DFT results

## CdPb<sub>3</sub>Se<sub>4</sub> [No. 12]
PET-OMAD-S (machine-learned potential) results
V/N: 26.8 A^3/atom

## A15 Cr<sub>3</sub>Ge, palladium substituting for germanium, 25% Pd-doped
r2SCAN meta-GGA results
mean density of states in a window of roughly ±0.4 eV centred on E<sub>F</sub>: 0.782 states/eV per atom

## CaY4Pd5 [P4/mmm]
r2SCAN meta-GGA results
bare conduction-electron plasma energy E<sub>p</sub>: 5.57 eV
minimum unscreened plasma energy over polarizations: 5.31 eV
ħω of the lowest plasmon: 10.98 eV
localized surface plasmon resonance quality factor −ε<sub>1</sub>/ε<sub>2</sub> at 633 nm: 0.88
solar absorptance α<sub>s</sub> (opaque): 38 %
fraction of daylight transmitted by a 10-nm-thick film: 49 %

## Ca2Pd2Ga3 [C2/m]
r2SCAN meta-GGA results
DOS at E<sub>F</sub>: 0.35 per eV per atom

## In<sub>4</sub>Si<sub>3</sub>GeO<sub>14</sub> [No. 6]
DD-r2SCANH results
theoretical E<sub>g</sub>: 5.40 eV

## Zn<sub>4</sub>P<sub>6</sub>N<sub>12</sub>Te [No. 217], (110) face, half a layer of P termination above 2 N
r2SCAN meta-GGA results
E<sub>surf</sub>: 2.90 J/m^2

## SnSr<sub>2</sub>S<sub>4</sub> [No. 40]
GW (G0W0@r2SCAN) results
theoretical E<sub>g</sub>: 4.20 eV

## α-YSF [No. 129], magnesium substituting for yttrium
r2SCAN with HSE06 band edges results
remark: further charges may be stable
ε(-1/0) − E<sub>v</sub>: 0.53 eV
E<sub>c</sub> − ε(-1/0): 1.76 eV

## Al<sub>3</sub>PdLa [No. 62]
r2SCAN meta-GGA results
free-carrier plasma frequency: 3.41 eV
RMS Fermi velocity: 4.92 ×10⁵ m/s
bulk resistivity × electron mean free path: 21.8 ×10⁻¹⁶ Ω m²
minimum unscreened plasma frequency: 2.24 eV
maximum plasma energy ħω_p: 4.82 eV
best-axis ρλ: 10.8 ×10⁻¹⁶ Ω m²

## ZrGeO<sub>4</sub> [No. 65]
GAM results
lowest zone-centre optic mode frequency (negative when imaginary): 134.2 cm⁻¹
relative permittivity ε<sub>r</sub> (electronic contribution, averaged over directions): 4.886
static refractive index n(0) averaged over directions: 2.210

## IrTi<sub>3</sub>Ta<sub>2</sub> [No. 166]
HSE06 hybrid DFT results
lowest zone-centre optic mode frequency (negative when imaginary): 95.65 cm⁻¹

## CaLu2SbN [P4/mmm], on the lattice of CaLa2SbN
SG4 results
mean density of states in a window of roughly ±0.2 eV centred on E<sub>F</sub>: 0.890 states/eV per atom

## orthorhombic CaZrO3 [Pnma], (001) surface, ending in 2 O over O, from the bulk band edges
HSE06 hybrid DFT results
surface electron affinity (EA): 1.40 eV

## AgAuZrMg [No. 216]
SevenNet-0 (machine-learned potential) results
lowest zone-centre optic mode frequency (negative when imaginary): 69.34 cm⁻¹

## Ti<sub>2</sub>ZrC<sub>2</sub> [No. 166]
r2SCAN meta-GGA results
V/N: 13.4 A^3/atom

## Lu2Ge2O7 [Fd-3m], on the lattice of Lu2Si2O7
HSE06+BSE results
remark: doubtful
ground-state direct-exciton binding energy: 0.563 eV
n at 589 nm including e–h interaction: 2.025

## C<sub>16</sub>H<sub>12</sub>N<sub>8</sub>Te<sub>2</sub> [No. 2]
HSE06+D3 results
V/N: 11.5 A^3/atom

## Co4Ni15Ge [P4/mmm], interstitial He
r2SCAN meta-GGA results
He–host binding energy for a single guest atom: -4.72 eV
relaxation volume Ω<sub>rel</sub> of an interstitial helium atom: 8.4 Å3
difference in total cell magnetic moment (with minus without one interstitial He atom): -0.41 μ_B

## C12H21N2NaS [P-1], electrons
r2SCAN+SOC results
remark: The electrons are so heavy that they may hop rather than move in bands, which the calculation assumes
absolute Seebeck coefficient S(T = 900 K) at doping level N = 1e+18 cm⁻³: -779 uV/K
absolute Seebeck coefficient S(T = 900 K) at doping level N = 1e+19 cm⁻³: -580 uV/K
absolute Seebeck coefficient S(T = 900 K) at doping level N = 1e+20 cm⁻³: -382 uV/K
absolute Seebeck coefficient S(T = 900 K) at doping level N = 1e+21 cm⁻³: -187 uV/K

## BaSrAl4O8 [P-31m]
EV93 results
hole effective mass (harmonic mean over directions): 2.545 m_e

## NbScLu<sub>2</sub>O<sub>7</sub> [No. 63]
EV93 results
remark: doubtful
electron band mass: 1.88 m_e

## ZnPt<sub>6</sub>Ni [No. 123]
r2SCAN meta-GGA results
slope of ln(magnetic moment) vs. ln(volume): 1.49
modulus of hydrostatic compression: 241 GPa

## Ru<sub>3</sub>Sc<sub>4</sub>Si [No. 123]
r2SCAN meta-GGA results
volume-specific absorption cross-section σ<sub>abs</sub>/V of a small sphere in H₂O (400–700 nm): 14 μm²/μm³
volume-specific absorption cross-section σ<sub>abs</sub>/V of a small sphere in H₂O (700–1350 nm): 5.9 μm²/μm³

## ZnRuHf<sub>2</sub> [No. 123], (110) face, 13.6 Å slab
PET-MAD-S 1.6 (machine-learned potential) results
E<sub>surf</sub>: 1.85 J/m^2